First-principles data

crystal & space group & system & method & remark & result \\
\hline
RhScZr2 & No. 99 & - & r2SCAN & - & magnetisation 0.11 T; spin polarisation at Fermi level 21 % \\
As2SrZn2 & No. 164 & (10-11) face, outermost layer Zn, subsurface As, from the bulk band edges & r2SCAN & - & surface ionization energy 3.73 eV \\
SrZr(AsO4)2 & P-3m1 & - & HSE06 & - & computed band gap 5.35 eV \\
Cd2AsI & I-42d & at 2 GPa & optB88-vdW & - & computed smallest direct gap 0.637 eV \\
germanium-silicon-selenium-sulfur glass (16 at.% Ge, 24 at.% Si, 16 at.% Se and 44 at.% S) & - & - & r2SCAN+rVV10 & a learned potential made the glass & mean Born charge (Ge) 1.58 e; mean Born charge (S) -1.42 e; mean Born charge (Se) -1.31 e; mean Born charge (Si) 2.42 e \\
Hf2N3Sc & No. 164 & - & r2SCAN & - & energy of formation -2.04 eV per atom \\
PtIn8O8 & Fm-3m & - & r2SCAN & - & mean Bader basin volume (Pt) 27.6 Å³; mean Bader basin volume (In) 16.4 Å³; mean Bader basin volume (O) 13.8 Å³ \\
AgGaMg2Zn & No. 11 & - & r2SCAN & - & plasma frequency 5.71 eV; rms Fermi velocity 9.36 ×10⁵ m/s; resistivity times mean free path 15.2 ×10⁻¹⁶ Ω m²; lowest plasma frequency 4.70 eV; highest plasma frequency 6.24 eV; resistivity times mean free path along best axis 13.0 ×10⁻¹⁶ Ω m² \\
Li4Se4Sn & No. 62 & - & HSE06 & - & computed band gap 2.62 eV \\
monoclinic HfO2 & P21/c & F on O's site next to Sr on Hf's site & r2SCAN & at or just beyond a band edge in HSE06 & transition level above valence band (-1/-2) 4.91 eV \\
As2Na2Th & No. 164 & +2.4% biaxial strain in the (11-20) plane & HSE06 & - & computed band gap 1.67 eV \\
Sc6PdGe2 & P-62m & - & r2SCAN & - & absorption of a small sphere in water (400 to 700 nm) 17 μm²/μm³; absorption of a small sphere in water (700 to 1350 nm) 6.8 μm²/μm³ \\
BiZnAsO6 & P-31c & (0001) surface & r2SCAN & - & work function 6.25 eV \\
RuTi2W & No. 123 & - & r2SCAN & - & mean Bader basin volume (Ti) 9.5 Å³; mean Bader basin volume (W) 21.4 Å³; mean Bader basin volume (Ru) 20.1 Å³ \\
LaMg(110) on top of ScAlN2(110) [wurtzite (10-10)] & - & - & r2SCAN+rVV10 with HSE06 band edges & this method failed a lab check: a barrier's change between two metals on one substrate & electron barrier 1.34 eV; hole barrier 2.87 eV \\
CuC4NH3I & P-1 & - & r2SCAN+rVV10 & - & hole mass (at 7° from [110]) 1.7 m_e; hole mass (at 14° from a) 2.5 m_e; hole mass (normal to the ab plane) 17 m_e \\
BiInTe & Pnma & - & perturbation theory (r2SCAN) & - & electronic permittivity, as AMSET was given it 14.5 \\
Sn5Y6 & No. 72 & - & r2SCAN & - & states at the Fermi level 0.58 per eV per atom \\
Au5Sr4Zn2 & No. 10 & - & r2SCAN & - & unscreened plasma energy of free electrons 3.98 eV; least unscreened plasma energy over polarisations 3.77 eV; lowest plasmon 8.04 eV; plasmonic quality −ε1/ε2 at 633 nm 0.66; sunlight absorbed by an opaque piece 38 %; daylight through a 10 nm film 43 % \\
AuCrS2 & No. 13 & - & r2SCAN & not the ground state & energy of formation -0.73 eV per atom \\
C3La3Mn & No. 63 & - & r2SCAN & - & Neel temperature 103 K; mean field temperature 195 K; Curie Weiss temperature 89 K; magnon bandwidth 251 meV; fastest magnon speed 53 km/s; slowest magnon speed 18 km/s \\
In4P3Sb & No. 221 & - & AM05+SOC & - & density of states within about 0.2 eV of the Fermi level 0.568 states/eV per atom \\
Cu5Ni6Si & No. 65 & - & r2SCAN & - & plasma frequency 4.00 eV; rms Fermi velocity 4.72 ×10⁵ m/s; resistivity times mean free path 15.3 ×10⁻¹⁶ Ω m²; lowest plasma frequency 3.74 eV; highest plasma frequency 4.34 eV; resistivity times mean free path along best axis 12.9 ×10⁻¹⁶ Ω m² \\
AcGeO6Ru & No. 163 & - & r2SCAN & - & mean electron mass 4.00 electron masses \\